Computed values

RbAgTiBr6 [P312] was studied in r2SCAN+rVV10, where its electron DOS effective mass equals 3.9 m₀, its effective density of states at the conduction band edge at 300 K equals 2e+20 cm⁻³, its splitting between the lowest and second-lowest conduction bands equals 0.10 eV, its hole eff. mass equals 6.4 m₀, its hole DOS effective mass equals 8.2 m₀ and its valence band effective density of states N_v at 300 K equals 5.9e+20 cm⁻³.

Within r2SCAN+rVV10, ZrHf2SSe5 [P3m1] (-1% axial strain in the [11-20] direction) is found to have a frequency of the lowest Γ-point optical mode (negative values denote imaginary frequencies) of 18.00 cm^-1.

Within DFT-r2SCAN, Zr3Ir4Ge2Si2 [Immm] is found to have an unscreened free-electron (Drude) plasma energy of 3.42 eV, a smallest eigenvalue of the unscreened plasma frequency tensor of 2.56 eV, a first (lowest) plasmon energy of 20.96 eV, a solar absorptance at zero transmittance of 49 %, a T_lum (film thickness 10 nm) of 24 % and a hyperbolic spectral bandwidth Δ(ħω) of 0.00 eV.

KBaHg6 [P-6m2] was studied in DFT-r2SCAN, where its average Bader charge of K equals 0.77 e, its average Bader charge of Ba equals 1.31 e and its average Bader charge of Hg equals -0.35 e.

The (010) facet of Fe4Co4PtNi [Amm2] (film thickness 3.6 Å) was studied in DFT-PBEsol, where its surface formation energy equals 2.7 J/m².

PbZnSSe [P63mc] was studied in TPSSh, where its theoretical minimum direct energy gap equals 1.994 eV.

Within DFT-r2SCAN, Sc6SnAs2Se3 [C2/m] is found to have a ρλ figure of merit along the worst transport axis of 23.8 ×10⁻¹⁶ Ω m².

NaClF5 [Cmcm] was studied in DFT-HSE06, where its theoretical band gap equals 0.0 eV.

Within DFT-r2SCAN, YMgB5O10 [P2_1/c] is found to have a c-axis electron effective mass of 1.5 m₀, a conduction-band effective mass along b of 1.6 m₀ and a conduction-band effective mass along the bc-plane normal of 3.0 m₀.

K10O3Br4 [I4/mmm] was studied in r2SCAN+rVV10 shifted to the HSE06 gap, where its static refractive index n(0) equals 1.63, its ion-clamped dielectric constant equals 2.66, its index of refraction at 589 nm equals 1.70, its long-wavelength birefringence equals 0.010, its optical anisotropy Δn (589 nm) equals 0.001 and its lowest photon energy with direct absorption coefficient α_dir ≥ 1 μm⁻¹ equals 2.31 eV.

Pd on Ba's site in BaPdS2 [Cmcm] was studied in r2SCAN+rVV10 with HSE06 band edges, where its zero-phonon line for hole capture in charge state -2 equals 1.04 eV, its relaxation energy for hole capture in charge state -2 equals 0.21 eV, its mean phonon energy of the q → q + 1 hole-capture transition with q = -2 equals 21 meV, its lower bound on the HR factor for hole capture at charge -2 equals 9.7, its classical barrier ΔE_b for non-radiative hole capture in the -2 charge state equals 0.83 eV and its E_em (radiative h⁺ capture, initial charge -2) equals 0.83 eV.

A Te-on-Bi antisite (TeBi) in skippenite (Bi2TeSe2) (optimal growth conditions for forming the defect) was studied in r2SCAN+rVV10 with HSE06 band edges, where its energy of formation for net charge +1 with the electron chemical potential at the VBM equals -0.04 eV, its energy of formation for net charge 0 with the electron chemical potential at the VBM equals 0.92 eV and its energy of formation for net charge -1 with the electron chemical potential at the VBM equals 1.49 eV.

YSb5O12 [R-3m] (at 300 K) was studied in DFT-r2SCAN, where its κ_lat equals 1.3 W m⁻¹ K⁻¹, its isotopically pure lattice thermal conductivity equals 1.3 W m⁻¹ K⁻¹, its phonon thermal conductivity κ_ph in grains of size 100 nm equals 1.2 W m⁻¹ K⁻¹, its lattice heat diffusivity equals 0.55 mm²/s, its C_V/V equals 2.31 MJ/(m³ K) and its heat-capacity-weighted anharmonic phonon linewidth as a percentage of frequency equals 7.5.

Within r2SCAN+U+rVV10, KTl3Mn2Cl9 [P-3m1] is found to have a V/N of 28 Å3/atom.

PmAl3 [R-3m] was studied in DFT-r2SCAN (remark: 4f moments left out), where its net spin moment equals 0.0 μB/atom.

A native O interstitial (O_i) in rutile hafnia [P4_2/mnm] (optimal growth conditions for forming the defect) was studied in r2SCAN with HSE06 band edges, where its energy of formation for net charge 0 with the electron chemical potential at the VBM equals 2.75 eV and its energy of formation for net charge -2 with the electron chemical potential at the VBM equals 7.00 eV.

Within DFT-r2SCAN, MgRh4Zn2Si [P4/mmm] (remark: metallic, and in good metals electrons carry most of the heat) is found to have an electronic thermal conductivity from the Wiedemann–Franz law at 300 K of 160 W m⁻¹ K⁻¹, a bulk/shear modulus ratio of 1.99, a longitudinal sound velocity of 5.84 km s⁻¹, a v_t of 3.20 km s⁻¹, a Debye-averaged speed of sound of 3.57 km s⁻¹, a Debye temperature θ_D of 449 K and a minimum phonon thermal conductivity of 1.2 W m⁻¹ K⁻¹.

TlCd3Cl7 [C2/m] was studied in r2SCAN+rVV10, where its average electron effective mass equals 0.65 m₀.

SrPtSb [P-6m2] was studied in r2SCAN+rVV10, where its relative change in cell parameter a (%) for a relative volume change of 1% equals 0.13 and its Δc/c_0 in percent at a ΔV/V_0 of 1% equals 0.74.

Within DFT-HSE06, wolframite-type indium vanadate [P2/c] (under biaxial strain of +1.5% in the (100) plane) is found to have a theoretical minimum direct energy gap of 2.936 eV.

Sr2GaSnN [P2_1/m] was studied in r2SCAN+rVV10, where its Sr 4d projected DOS at the Fermi level (states/eV per Sr atom) equals 0.058, its Ga 4s projected DOS at the Fermi level (states/eV per Ga atom) equals 0.003, its Ga 4p projected DOS at the Fermi level (states/eV per Ga atom) equals 0.085, its Sn 5s projected DOS at the Fermi level (states/eV per Sn atom) equals 0.00, its Sn 5p projected DOS at the Fermi level (states/eV per Sn atom) equals 0.036 and its N 2p projected DOS at the Fermi level (states/eV per N atom) equals 0.025.

RbBiSeS [R3m] was studied in r2SCAN+rVV10, where its modulus of the sulfur nuclear quadrupole coupling e²Qq/h equals 3.15 MHz and its highest ν_NQR(S) equals 1.58 MHz.

Within r2SCAN+rVV10, Ni2P2Se3S3 [P1] is found to have a single-crystal elastic constant C45 of -0.9 GPa, a single-crystal elastic constant C46 of 1.9 GPa and a single-crystal elastic constant C56 of 0.2 GPa.

La3CuSiSe7 [P6_3] was studied in r2SCAN and r2SCAN+rVV10, where its total (electronic + ionic) dielectric constant equals 15.

Within DFT-PBEsol, Ni2CuIn5 [Imm2] (at a pressure of 8 GPa) is found to have a V/N of 18 Å3/atom.

Pd15PtZn4 [P4/mmm] was studied in DFT-r2SCAN, where its average Bader charge of Pd equals -0.14 e, its average Bader charge of Pt equals -0.23 e and its average Bader charge of Zn equals 0.58 e.

Within DFT-r2SCAN, MgAu5As [P4/mmm] is found to have an interband contribution to ε_2 at 0.5 eV of 110, an interband contribution to ε_2 at 0.75 eV of 43, an interband contribution to ε_2 at 1 eV of 28, an interband contribution to ε_2 at 1.25 eV of 23, an interband contribution to ε_2 at 1.5 eV of 20 and an interband contribution to ε_2 at 2 eV of 11.

Within r2SCAN + SOC, hole-type charge carriers in Te3Se4 [C2/m] (remark: The undoped crystal's own electrons and holes change the coefficient by 10 μV/K or more up to 10²¹ per cm³ at 300 K, up to 10²¹ at 600 K and up to 10²¹ at 900 K, and the second set's often at heavier doping and lower temperature too. Those values, of which some even have their sign reversed, hang on the overlap, and on giving electrons and holes the same relaxation time. r2SCAN can close a real gap. HSE06 gives these bands no gap) is found to have a peak thermoelectric power factor per relaxation time at 300 K of 0.0014 ×10¹⁰ W/(m K² s), a peak thermoelectric power factor per relaxation time at 600 K of 0.11 ×10¹⁰ W/(m K² s) and a peak thermoelectric power factor per relaxation time at 900 K of 0.74 ×10¹⁰ W/(m K² s).

Within DFT-r2SCAN, YPd2In2 [P4/nmm] is found to have a V_zz at the Y nucleus of 6.00 ×10²¹ V/m² and an Y-site field-gradient asymmetry parameter of 0.00.

Within DFT-PBEsol, Pb2SeTe [R-3m] ((0001) biaxial strain, ε_∥ = +3%, ε_⊥ = 0) is found to have an E(ε) − E(0) of 17.62 meV per atom and an average in-plane stress (σ_xx + σ_yy)/2 (tensile > 0) of 2.863 GPa.

An Al-site vacancy (VAl) in Bi2Al4O9 [Pbam] (crystallographic site 4e at (0, 0, 0.26), synthesis conditions most favoring the defect) was studied in r2SCAN with HSE06 band edges (remark: further charges may be stable), where its energy of formation for net charge +3 with the electron chemical potential at the VBM equals 5.70 eV, its energy of formation for net charge +1 with the electron chemical potential at the VBM equals 5.07 eV, its energy of formation for net charge 0 with the electron chemical potential at the VBM equals 6.11 eV, its energy of formation for net charge -1 with the electron chemical potential at the VBM equals 7.32 eV, its energy of formation for net charge -2 with the electron chemical potential at the VBM equals 7.77 eV and its energy of formation for net charge -3 with the electron chemical potential at the VBM equals 9.97 eV.

Within DFT-r2SCAN, ScCuSi2 [Cmcm] is found to have a ρλ figure of merit along the worst transport axis of 28.5 ×10⁻¹⁶ Ω m².